Calculated properties

tetragonal Na<sub>2</sub>S<sub>8</sub>Sn<sub>2</sub>Zn<sub>3</sub> (space group No. 81) by r2SCAN meta-GGA -> density 3.45 g/cm³, energy above competing phases 61 meV/atom, cohesive energy 3.29 eV/atom
trigonal N<sub>21</sub>Pb<sub>2</sub>Ti<sub>12</sub>W<sub>6</sub> (space group No. 147) by r2SCAN meta-GGA -> density 8.44 g/cm³, cohesive energy 6.38 eV/atom, states at Fermi level 0.26 per eV per atom
tetragonal Au<sub>3</sub>Ga<sub>4</sub>GeLa<sub>2</sub> (space group No. 115) by r2SCAN meta-GGA -> density 9.75 g/cm³
orthorhombic GeN<sub>2</sub>Si<sub>2</sub> (space group No. 36) by r2SCAN meta-GGA -> density 3.65 g/cm³, energy above competing phases 192 meV/atom, cohesive energy 5.26 eV/atom
tetragonal Au<sub>5</sub>Sc<sub>3</sub> (space group No. 123) by r2SCAN meta-GGA -> density 12.46 g/cm³, mean distance to the nearest neighbour 2.872 Å, lattice constant a 3.525 Å, lattice constant c 12.01 Å, mean distance from the Sc site to its first shell of neighbours 3.060 Å
tetragonal IrPd<sub>3</sub>Sb<sub>4</sub>Sr<sub>2</sub> (space group No. 115) by r2SCAN meta-GGA -> density 8.40 g/cm³
TiSnSb (space group Fddd) by r2SCAN meta-GGA -> density 7.31 g/cm³, cohesive energy 3.83 eV/atom, states at Fermi level 0.52 per eV per atom
monoclinic CsPdTe (space group No. 12) by r2SCAN meta-GGA -> density 5.52 g/cm³, energy above competing phases -8 meV/atom, cohesive energy 3.18 eV/atom, states at Fermi level 0.28 per eV per atom
monoclinic Co<sub>3</sub>LiMgSn<sub>3</sub> (space group No. 12) by r2SCAN meta-GGA -> density 6.82 g/cm³, cohesive energy 3.42 eV/atom, states at Fermi level 0.411 per eV per atom
3R-CuO<sub>2</sub>Rh by r2SCAN+U -> density 7.02 g/cm³, energy above competing phases -50 meV/atom
orthorhombic GeMnO<sub>4</sub> (space group No. 65) by r2SCAN meta-GGA -> density 5.72 g/cm³, energy above competing phases 5 meV/atom, cohesive energy 4.99 eV/atom
orthorhombic CmSeI (space group No. 59) by r2SCAN+rVV10 -> density 6.83 g/cm³, energy above competing phases 26 meV/atom, cohesive energy 4.57 eV/atom
tetragonal Fe<sub>4</sub>Mo<sub>4</sub>Si<sub>7</sub> (space group No. 139) by r2SCAN meta-GGA -> density 7.09 g/cm³, energy above competing phases 53 meV/atom, cohesive energy 5.24 eV/atom, states at Fermi level 0.47 per eV per atom
cubic inverse Heusler GaMn<sub>2</sub>Rh by r2SCAN meta-GGA (remark: elastically unstable) -> density 8.43 g/cm³
orthorhombic Co<sub>2</sub>Ir<sub>5</sub>Mn (space group No. 38) by r2SCAN meta-GGA -> density 17.61 g/cm³, energy above competing phases 79 meV/atom, cohesive energy 6.09 eV/atom, states at Fermi level 0.74 per eV per atom
tetragonal AuMn<sub>2</sub>Zn (space group No. 119) by r2SCAN meta-GGA (remark: not the ground state) -> density 10.04 g/cm³, mean distance to the nearest neighbour 2.752 Å, lattice constant a 3.893 Å, lattice constant c 8.125 Å, mean distance from the Mn site to its 12 nearest neighbours 2.793 Å
cubic Be<sub>6</sub>NiRh (space group No. 225) by r2SCAN meta-GGA -> density 4.96 g/cm³, energy above competing phases 89 meV/atom, cohesive energy 4.43 eV/atom, states at Fermi level 0.31 per eV per atom
Li2TaNbO4 (space group Pm) by r2SCAN+rVV10 -> density 7.47 g/cm³, energy above competing phases 161 meV/atom, cohesive energy 6.20 eV/atom
spinel MgS<sub>4</sub>Sc<sub>2</sub> by r2SCAN+rVV10 -> density 2.68 g/cm³, energy above competing phases -6 meV/atom, cohesive energy 5.29 eV/atom
orthorhombic Ge<sub>2</sub>Se<sub>5</sub>Si<sub>3</sub> (space group No. 21) by r2SCAN+rVV10 -> density 3.99 g/cm³, energy above competing phases 37 meV/atom, cohesive energy 3.95 eV/atom, states at Fermi level 0.01 per eV per atom
Tm4S3 (space group R-3m) by r2SCAN+D4 -> density 8.51 g/cm³, energy above competing phases 22 meV/atom, states at Fermi level 0.35 per eV per atom
NaCl-type CaTe by r2SCAN+rVV10 -> density 4.35 g/cm³, energy above competing phases -998 meV/atom, cohesive energy 4.29 eV/atom; vs measured: density = 4.33 g/cm³ (B1), cohesive energy = 662 kJ/mol (heats of formation)
Ti3AuSb5 (space group C2/m) by r2SCAN+rVV10 -> density 8.11 g/cm³, energy above competing phases 90 meV/atom, cohesive energy 3.98 eV/atom, states at Fermi level 0.68 per eV per atom
rhombohedral AlIn<sub>3</sub>Te<sub>6</sub> (space group No. 146) by r2SCAN meta-GGA -> density 6.043 g/cm³, mean distance to the nearest neighbour 2.848 Å, lattice constant a 7.373 Å, lattice constant c 19.91 Å, mean distance from the Te site to its 4 nearest neighbours 2.953 Å
glassy Ge<sub>31</sub>Se<sub>17</sub>Si<sub>22</sub>Te<sub>30</sub> by r2SCAN+rVV10 (remark: a learned potential made the glass) -> density 4.492 g/cm³, Young's modulus 29.566 GPa, mean coordination 3.070, mean bond length 2.499 Å, formation energy -0.023 eV/atom
tetragonal Au<sub>2</sub>Bi<sub>2</sub>Sr (space group No. 139) by r2SCAN+rVV10 -> density 10.8 g/cm³
NaZn9Ga2 (space group I41/amd) by r2SCAN meta-GGA -> density 6.50 g/cm³, energy above competing phases 56 meV/atom, cohesive energy 1.70 eV/atom, states at Fermi level 0.22 per eV per atom
Gd3RuO7 (space group Cmc21) by r2SCAN meta-GGA -> density 7.84 g/cm³, energy above competing phases -9 meV/atom, cohesive energy 6.44 eV/atom
orthorhombic Bi<sub>2</sub>S<sub>3</sub> by r2SCAN+rVV10 -> density 6.81 g/cm³, energy above competing phases -83 meV/atom, cohesive energy 3.32 eV/atom; vs measured: density = 6.78 g/cm³ (bismuthinite, natural mineral), cohesive energy = 2.89 eV per atom (heats of formation)
amorphous Sb28Ge22Si20Te30 by r2SCAN+rVV10 (remark: a learned potential made the glass) -> density 5.21 g/cm³
Co3B2 (space group Pnma) by r2SCAN meta-GGA -> density 7.71 g/cm³, energy above competing phases 141 meV/atom, cohesive energy 5.40 eV/atom, states at Fermi level 0.41 per eV per atom
rhombohedral C<sub>3</sub>OS<sub>4</sub>Sc<sub>8</sub> (space group No. 166) by DFT (PBEsol) -> density 3.87 g/cm³, energy above competing phases 15 meV/atom, states at Fermi level 0.23 per eV per atom